Simulation summary

r²SCAN run on tetragonal NbAuGa2 (P4/mmm) finished: shear modulus = 55.6 GPa, Young's modulus = 149 GPa, Poisson ratio = 0.34, density = 11 g/cm³, hydrostatic bulk modulus = 152 GPa, universal anisotropy index = 0.47
r²SCAN run on Heusler GdCu2In finished: shear modulus = 40.1 GPa, Young's modulus = 105 GPa, Poisson ratio = 0.31, density = 9.08 g/cm³, hydrostatic bulk modulus = 91.7 GPa, universal anisotropy index = 0.05
r²SCAN run on monoclinic NiP2O6 (C2/c) finished: shear modulus = 62 GPa, Young's modulus = 154 GPa
r2SCAN+U run on cubic Mn3O2(OH)2 (I2_13) finished: shear modulus = 16 GPa, Young's modulus = 44 GPa